Simulation summary

Within r2SCAN+rVV10, K2CaThTe4 (P2/m) is found to have a distance to the convex hull of 4 meV atom⁻¹, an E_coh of 4.13 eV atom⁻¹, a volumetric mass density of 4.86 g/cm^3 and a formation energy with SOC of -1.576 eV atom⁻¹.
Within r2SCAN+rVV10, At4K2Pd (P4/mmm, no. 123) is found to have a distance to the convex hull of 60 meV atom⁻¹, a volumetric mass density of 5.57 g/cm^3 and a formation energy with SOC of -0.762 eV atom⁻¹.
Within r²SCAN, MgS2Zn (I-42d, no. 122) is found to have a distance to the convex hull of 27 meV atom⁻¹, an E_coh of 3.58 eV atom⁻¹ and a volumetric mass density of 3.03 g/cm^3.
Bi5O7F (P-1) was studied in r2SCAN+rVV10, where its distance to the convex hull equals 47 meV atom⁻¹, its E_coh equals 4.03 eV atom⁻¹, its volumetric mass density equals 8.84 g/cm^3 and its formation energy with SOC equals -1.288 eV atom⁻¹.